{"formula": "DyNi3Al9", "sg": "R32", "xc": "r2SCAN", "plasma frequency [eV]": 3.37, "rms Fermi velocity [×10⁵ m/s]": 6.50, "resistivity times mean free path [×10⁻¹⁶ Ω m²]": 28.9, "lowest plasma frequency [eV]": 3.16, "highest plasma frequency [eV]": 3.47, "resistivity times mean free path along best axis [×10⁻¹⁶ Ω m²]": 27.3}
{"formula": "Sc4As3S", "sg": "Cmmm", "case": "neutral As_i defect, 32-atom cell, μi = μi(pure element)", "xc": "r2SCAN+SOC", "remark": "doubtful: it includes the strain energy of another functional's geometry", "formation energy [eV]": 3.97}
{"formula": "La3NiInS7", "sg": "P63", "xc": "r2SCAN", "highest phonon frequency [cm-1]": 365, "highest longitudinal phonon frequency at gamma [cm-1]": 365, "mean phonon frequency [cm-1]": 178, "Debye temperature of the mean phonon frequency [K]": 342, "widest phonon gap [cm-1]": 26, "zero point energy [meV/atom]": 33.2}
{"formula": "Ni9AlGe2", "sg": "P4/mmm", "xc": "r2SCAN", "interband ε2 (3 eV)": 9.1, "interband ε2 (5 eV)": 8.1}
{"formula": "cubic double perovskite Sr2GaSbO6", "xc": "r2SCAN", "bulk modulus [GPa]": 171}
{"formula": "BeTe", "sg": "F-43m", "case": "+3.38% shear, axes [110] and [001]", "xc": "PBEsol", "lowest optical phonon at the zone centre (negative if imaginary) [cm⁻¹]": 461.9, "mean lattice thermal conductivity at 300 K [W/(m K)]": 81.71, "mean lattice thermal conductivity at 300 K with a single isotope of each element [W/(m K)]": 162.3}
{"formula": "ScMgRuPt", "sg": "F-43m", "xc": "r2SCAN", "electrons per atom (filled shells, Sc 3d)": 1.9, "band centre from the Fermi level (filled shells, Sc 3d) [eV]": -2.40, "electrons per atom (filled shells, Ru 4d)": 7.8, "band centre from the Fermi level (filled shells, Ru 4d) [eV]": -1.44, "electrons per atom (filled shells, Pt 5d)": 9.1, "band centre from the Fermi level (filled shells, Pt 5d) [eV]": -3.57}
{"formula": "UB4O8", "sg": "C2/c", "case": "300 K", "xc": "r2SCAN+U", "lattice thermal conductivity (a) [W/(m K)]": 12, "lattice thermal conductivity (b) [W/(m K)]": 12, "lattice thermal conductivity (c) [W/(m K)]": 12}
{"formula": "SrMg11Pd", "sg": "C2/m", "xc": "r2SCAN", "mean Bader basin volume (Sr) [Å³]": 22.4, "mean Bader basin volume (Mg) [Å³]": 16.3, "mean Bader basin volume (Pd) [Å³]": 70.6}
{"formula": "palladium(001)/zirconia(111) (baddeleyite type) interface", "xc": "r2SCAN+rVV10", "remark": "this method failed a lab check: a work of adhesion's change between two substrates", "work of separation [J/m²]": 1.32, "work of adhesion (at most twice the metal's surface energy) [J/m²]": 1.32, "contact angle [degrees]": 112}
{"formula": "beta-Ca3N2", "case": "Li_Ca defect", "xc": "r2SCAN with HSE06 band edges", "unpaired electrons (charge +2)": 1, "unpaired electrons (charge +1)": 0.00, "unpaired electrons (charge -1)": 0.00}
{"formula": "ScZnAl", "sg": "P-6m2", "xc": "r2SCAN", "daylight through a 10 nm film [%]": 35, "width of hyperbolic range [eV]": 0.00, "mean interband ε2 from 800 to 2500 nm": 26}
{"formula": "Rb2MnF5Br", "sg": "I4mm", "xc": "RS-DDH", "theoretical band gap [eV]": 4.33}
{"formula": "GeSbS", "sg": "Pnna", "xc": "r2SCAN+SOC", "undoped conductivity over relaxation time (900 K) [×10¹⁸ per Ω m s]": 0.00060}
{"formula": "normal spinel Mg2SnO4", "case": "600 K", "xc": "r2SCAN", "frequency below which heat is carried in 100 nm grains (50%) [cm-1]": 106, "frequency below which heat is carried in 100 nm grains (90%) [cm-1]": 305}
{"formula": "BaPt2B2", "sg": "I4/mmm", "xc": "LDA", "density of states within about 0.2 eV of the Fermi level [states/eV per atom]": 0.297}
{"formula": "rock-salt BaTe", "case": "La_Ba defect, optimal growth conditions for forming the defect", "xc": "r2SCAN+rVV10 with HSE06 band edges", "formation energy with Fermi level in mid gap [eV]": -0.73}
{"formula": "BaHfN2", "sg": "P4/nmm", "xc": "r2SCAN", "volume [Å³ per atom]": 17.9}
{"formula": "YScMg4", "sg": "F-43m", "xc": "r2SCAN", "wavelength (dip in reflectance) [nm]": 650, "reflectance (dip in reflectance) [%]": 45}
{"formula": "Al4O (0001) surface", "sg": "P3m1", "xc": "r2SCAN+rVV10", "surface energy [J/m²]": 0.90}
{"formula": "BaC4O4", "sg": "I41/amd", "xc": "MACE-MPA-0 (machine-learned potential)", "lowest optical phonon at the zone centre (negative if imaginary) [cm⁻¹]": 51.22}
{"formula": "CaBiF5", "sg": "P21/c", "xc": "r2SCAN", "mean electron effective mass [electron masses]": 0.92}
{"formula": "Li2HfTiRh2Sn2", "sg": "P-4m2", "xc": "r2SCAN", "distance to the next valence band [eV]": 0.01}
{"formula": "IrB3", "sg": "P63/mmc", "case": "C_B defect (6-fold site), on 1 of 54 sublattice sites", "xc": "HSE06", "density of states within about 0.4 eV of the Fermi level [states/eV per atom]": 0.307}